DFT results

DFT (r2SCAN) run on RhRuMn6 (P4/mmm, #123) finished: Mn 3d orbital occupancy per atom = 5.5, normalized first moment of the occupied Mn 3d projected density of states about EF = -3.32 eV, Ru 4d orbital occupancy per atom = 7.7, normalized first moment of the occupied Ru 4d projected density of states about EF = -2.38 eV, Rh 4d orbital occupancy per atom = 8.5, normalized first moment of the occupied Rh 4d projected density of states about EF = -2.86 eV
DFT (r2SCAN) run on Co10Mn4VSi5 (R-3m, #166) finished: Si 3p orbital occupancy per atom = 3.2, normalized first moment of the occupied Si 3p projected density of states about EF = -4.85 eV
r2SCAN+rVV10 run on Ba3Ca2As4 (C2/m) finished: Ba 5p orbital occupancy per atom = 6.0, normalized first moment of the occupied Ba 5p projected density of states about EF = -13.43 eV, As 4s orbital occupancy per atom = 1.8, normalized first moment of the occupied As 4s projected density of states about EF = -9.51 eV, As 4p orbital occupancy per atom = 4.7, normalized first moment of the occupied As 4p projected density of states about EF = -1.45 eV
DFT (r2SCAN) run on Ti6SiBi2 (P-62m, #189) finished: Bi 6p orbital occupancy per atom = 3.8, normalized first moment of the occupied Bi 6p projected density of states about EF = -3.83 eV
r2SCAN+rVV10 run on LaK3P2S8 (P2_1/c, #14) finished: K 3p orbital occupancy per atom = 6.0, normalized first moment of the occupied K 3p projected density of states about the VBM = -12.92 eV, La 5d orbital occupancy per atom = 1.7, La 4f orbital occupancy per atom = 0.2, normalized first moment of the occupied La 4f projected density of states about the VBM = -1.20 eV, P 3p orbital occupancy per atom = 2.8
r2SCAN+rVV10 run on Bi4PtPd (P2_1/c, #14) finished: Pd 4d orbital occupancy per atom = 9.3, normalized first moment of the occupied Pd 4d projected density of states about EF = -3.39 eV, Pt 5d orbital occupancy per atom = 9.0, normalized first moment of the occupied Pt 5d projected density of states about EF = -3.50 eV, Bi 6s orbital occupancy per atom = 1.8, normalized first moment of the occupied Bi 6s projected density of states about EF = -10.93 eV
r2SCAN+rVV10 run on CdSbP (C2) finished: Cd 4d orbital occupancy per atom = 10, normalized first moment of the occupied Cd 4d projected density of states about the VBM = -8.82 eV, Sb 5s orbital occupancy per atom = 1.8, normalized first moment of the occupied Sb 5s projected density of states about the VBM = -8.85 eV, Sb 5p orbital occupancy per atom = 3.6, normalized first moment of the occupied Sb 5p projected density of states about the VBM = -2.62 eV
r2SCAN+rVV10 run on MnFr2Te2S6 (P-3c1, #165) finished: Mn 3d orbital occupancy per atom = 5.3, normalized first moment of the occupied Mn 3d projected density of states about the VBM = -2.60 eV, Te 5s orbital occupancy per atom = 1.8, normalized first moment of the occupied Te 5s projected density of states about the VBM = -12.60 eV, Te 5p orbital occupancy per atom = 3.2, S 3p orbital occupancy per atom = 4.8
r2SCAN+rVV10 run on NpLiNaSe3 (P2_1/m, #11) finished: Np 6d orbital occupancy per atom = 2.3, Np 5f orbital occupancy per atom = 3.9, normalized first moment of the occupied Np 5f projected density of states about the VBM = -0.81 eV, Se 4p orbital occupancy per atom = 4.7, normalized first moment of the occupied Se 4p projected density of states about the VBM = -1.70 eV
r2SCAN+U run on CuSn(SO4)2 (P-1) finished: Cu 3d orbital occupancy per atom = 9.2, normalized first moment of the occupied Cu 3d projected density of states about the VBM = -3.19 eV, Sn 5s orbital occupancy per atom = 2.0, normalized first moment of the occupied Sn 5s projected density of states about the VBM = -3.45 eV, Sn 5p orbital occupancy per atom = 0.8, normalized first moment of the occupied Sn 5p projected density of states about the VBM = -3.81 eV
DFT (r2SCAN) run on C15 Pt2La finished: La 5d orbital occupancy per atom = 2.2, normalized first moment of the occupied La 5d projected density of states about EF = -3.33 eV, La 4f orbital occupancy per atom = 0.2, normalized first moment of the occupied La 4f projected density of states about EF = -2.56 eV, Pt 5d orbital occupancy per atom = 8.9, normalized first moment of the occupied Pt 5d projected density of states about EF = -3.56 eV
DFT (r2SCAN) run on Al5Ca3 (Cmcm, #63) finished: Al 3p orbital occupancy per atom = 2.7, normalized first moment of the occupied Al 3p projected density of states about EF = -2.32 eV
r2SCAN+U run on NaPuCl4 (P4/mmm) finished: Pu 6d orbital occupancy per atom = 1.7, Pu 5f orbital occupancy per atom = 5.2, normalized first moment of the occupied Pu 5f projected density of states about the VBM = -0.83 eV, Cl 3p orbital occupancy per atom = 5.5, normalized first moment of the occupied Cl 3p projected density of states about the VBM = -2.75 eV
DFT (r2SCAN) run on Au5Ag2Cu4 (C2/m, #12) finished: Cu 3d orbital occupancy per atom = 9.8, normalized first moment of the occupied Cu 3d projected density of states about EF = -2.46 eV, Ag 4d orbital occupancy per atom = 9.9, normalized first moment of the occupied Ag 4d projected density of states about EF = -4.89 eV, Au 5d orbital occupancy per atom = 9.8, normalized first moment of the occupied Au 5d projected density of states about EF = -4.63 eV
DFT (r2SCAN) run on Zn2La3Si4 (C2/m, #12) finished: Si 3p orbital occupancy per atom = 3.1, normalized first moment of the occupied Si 3p projected density of states about EF = -3.03 eV
DFT (r2SCAN) run on YCoBN (P4/nmm) finished: Y 4d orbital occupancy per atom = 1.6, normalized first moment of the occupied Y 4d projected density of states about EF = -3.85 eV, Co 3d orbital occupancy per atom = 7.9, normalized first moment of the occupied Co 3d projected density of states about EF = -1.82 eV, B 2p orbital occupancy per atom = 2.3, normalized first moment of the occupied B 2p projected density of states about EF = -4.18 eV
DFT (r2SCAN) run on PtLaO3 (Pbcm, #57) finished: La 5d orbital occupancy per atom = 1.1, normalized first moment of the occupied La 5d projected density of states about the VBM = -3.37 eV, La 4f orbital occupancy per atom = 0.2, normalized first moment of the occupied La 4f projected density of states about the VBM = -2.13 eV, Pt 5d orbital occupancy per atom = 7.9, normalized first moment of the occupied Pt 5d projected density of states about the VBM = -2.87 eV
r2SCAN+rVV10 run on C8H18Cl4N2O4Pt (P21/c) finished: C 2p orbital occupancy per atom = 2.6, normalized first moment of the occupied C 2p projected density of states about the VBM = -6.08 eV, O 2p orbital occupancy per atom = 4.6, normalized first moment of the occupied O 2p projected density of states about the VBM = -4.77 eV, Cl 3p orbital occupancy per atom = 5.5, normalized first moment of the occupied Cl 3p projected density of states about the VBM = -2.73 eV
DFT (r2SCAN) run on BiInBa4 (C2/c, #15) finished: Ba 5p orbital occupancy per atom = 6.0, normalized first moment of the occupied Ba 5p projected density of states about EF = -14.58 eV, In 5s orbital occupancy per atom = 1.7, normalized first moment of the occupied In 5s projected density of states about EF = -4.79 eV, In 5p orbital occupancy per atom = 3.4, normalized first moment of the occupied In 5p projected density of states about EF = -0.64 eV
DFT (r2SCAN) run on ZnCuSeS (R3m, #160) finished: S 3p orbital occupancy per atom = 4.9, normalized first moment of the occupied S 3p projected density of states about EF = -3.24 eV
r2SCAN+U run on BaCoCO3F2 (P6_3, #173) finished: O 2p orbital occupancy per atom = 4.9, normalized first moment of the occupied O 2p projected density of states about the VBM = -3.90 eV, F 2p orbital occupancy per atom = 5.8, normalized first moment of the occupied F 2p projected density of states about the VBM = -3.03 eV
r2SCAN+rVV10 run on C8H16Cl2O4Pu (P-1) finished: Pu 6d orbital occupancy per atom = 1.6, normalized first moment of the occupied Pu 6d projected density of states about the VBM = -3.37 eV, Pu 5f orbital occupancy per atom = 4.9, normalized first moment of the occupied Pu 5f projected density of states about the VBM = -1.77 eV, H 1s orbital occupancy per atom = 0.7, normalized first moment of the occupied H 1s projected density of states about the VBM = -4.44 eV
DFT (r2SCAN) run on TiYP (P4/nmm, #129) finished: Y 4d orbital occupancy per atom = 2.2, normalized first moment of the occupied Y 4d projected density of states about EF = -2.33 eV, Ti 3d orbital occupancy per atom = 3.0, normalized first moment of the occupied Ti 3d projected density of states about EF = -1.46 eV, P 3p orbital occupancy per atom = 3.9, normalized first moment of the occupied P 3p projected density of states about EF = -3.87 eV
DFT (r2SCAN) run on thenardite (sodium sulphate) (Fddd, #70) finished: S 3p orbital occupancy per atom = 1.2, normalized first moment of the occupied S 3p projected density of states about the VBM = -5.89 eV, O 2p orbital occupancy per atom = 5.0, normalized first moment of the occupied O 2p projected density of states about the VBM = -2.60 eV
r2SCAN+rVV10 run on C8H20Br2N2 (P21/c) finished: C 2p orbital occupancy per atom = 3.0, normalized first moment of the occupied C 2p projected density of states about the VBM = -5.66 eV, H 1s orbital occupancy per atom = 0.6, normalized first moment of the occupied H 1s projected density of states about the VBM = -5.63 eV, N 2p orbital occupancy per atom = 2.4, normalized first moment of the occupied N 2p projected density of states about the VBM = -6.48 eV
r2SCAN+U run on SnGeVO6 (P4_2nm, #102) finished: Ge 4p orbital occupancy per atom = 0.9, normalized first moment of the occupied Ge 4p projected density of states about the VBM = -5.15 eV, V 3d orbital occupancy per atom = 2.9, normalized first moment of the occupied V 3d projected density of states about the VBM = -2.82 eV, O 2p orbital occupancy per atom = 5.0, normalized first moment of the occupied O 2p projected density of states about the VBM = -3.15 eV
DFT (r2SCAN) run on CuCoZr4As2 (Pm, #6) finished: As 4s orbital occupancy per atom = 1.5, normalized first moment of the occupied As 4s projected density of states about EF = -12.06 eV, As 4p orbital occupancy per atom = 3.8, normalized first moment of the occupied As 4p projected density of states about EF = -4.15 eV
DFT (r2SCAN) run on PtPd6Si (R-3, #148) finished: Pd 4d orbital occupancy per atom = 9.3, normalized first moment of the occupied Pd 4d projected density of states about EF = -2.77 eV, Pt 5d orbital occupancy per atom = 9.1, normalized first moment of the occupied Pt 5d projected density of states about EF = -2.52 eV, Si 3p orbital occupancy per atom = 2.4, normalized first moment of the occupied Si 3p projected density of states about EF = -4.77 eV
r2SCAN+rVV10 run on BiSiTe3 (R-3, #148) finished: Te 5p orbital occupancy per atom = 4.3, normalized first moment of the occupied Te 5p projected density of states about the VBM = -2.53 eV
r2SCAN+rVV10 run on C11H11BrO2 (P-1, #2) finished: Br 4p orbital occupancy per atom = 5.1, normalized first moment of the occupied Br 4p projected density of states about the VBM = -1.83 eV
DFT (r2SCAN) run on LaCo2Si (P63/mmc) finished: La 5d orbital occupancy per atom = 2.2, normalized first moment of the occupied La 5d projected density of states about EF = -2.28 eV, La 4f orbital occupancy per atom = 0.2, normalized first moment of the occupied La 4f projected density of states about EF = -1.92 eV, Co 3d orbital occupancy per atom = 7.8, normalized first moment of the occupied Co 3d projected density of states about EF = -2.73 eV
DFT (r2SCAN) run on Sr3Al2P4 (C2/c) finished: Al 3p orbital occupancy per atom = 1.9, P 3p orbital occupancy per atom = 4.5, normalized first moment of the occupied P 3p projected density of states about the VBM = -1.89 eV